Computed values

## NbTaN₂ (space group No. 25)
PET-MAD-S 1.6 (machine-learned potential) results
unit cell volume: 43.36 Å³
number of formula units Z: 1

## NbRuO₄ (space group No. 12)
DFT (r2SCAN) results
unit cell volume (Z = 4): 267.8 Å³

## TiZrSi₄ (space group No. 12)
DFT (PBEsol) results
volume of the unit cell: 363.9 Å³
number of formula units Z: 4
volume per atom: 15.16 Å³

## Ti₄ZrHfN₆ (space group No. 156)
DFT (PBE) results
unit-cell volume: 124.7 Å³
number of atoms in the cell: 12
volume per atom: 10.39 Å³

## AgPdMg₂ (space group No. 123)
SCAN+rVV10 results
unit-cell volume: 65.29 Å³
number of atoms in the cell: 4
volume per atom: 16.32 Å³

## Ag₂MgSiSe₄ (space group No. 31)
DFT (PBEsol) results
conventional cell volume: 391.0 Å³
number of atoms in the cell: 16

## Y4Pt3Si (space group Pm)
DFT (r2SCAN) results
cell volume: 178.3 Å³
number of formula units Z: 1
volume per atom: 22.29 Å³

## Sn₂HfSr₃O₉ (space group No. 65)
DFT (PBEsol) results
cell volume V: 405.8 Å³
number of atoms in the cell: 30

## SnHgK₂Te₄ (space group No. 121)
r2SCAN+rVV10 results
cell volume: 543.4 Å³
number of atoms in the cell: 16

## β-LiAl (space group Fd-3m)
PET-MAD-S 1.6 (machine-learned potential) results
unit cell volume (16 atoms): 254.3 Å³

## Zr₂CAs (space group No. 160)
mBEEF results
unit cell volume (hexagonal axes): 195.1 Å³
number of atoms in the cell: 12

## VSrSb₂ (space group No. 139)
PET-OMat-S (machine-learned potential) results
remark: not the ground state
unit cell volume (Z = 4): 435.7 Å³

## IrNaS₂ (space group No. 164)
DFT (PBEsol) results
volume of the unit cell: 71.21 Å³
number of formula units Z: 1

## fcc lanthanum metal
DFT (PBEsol) results
cell volume (4 atoms): 133.5 Å³
volume per atom: 33.38 Å³

## CuLaBaS₂Te (space group No. 63)
PET-MAD-S 1.6 (machine-learned potential) results
volume of the conventional unit cell: 716.4 Å³
number of atoms in the cell: 24

## SnPdLi (space group No. 194)
DFT (r2SCAN) results
volume of the unit cell: 103.7 Å³
number of atoms in the cell: 6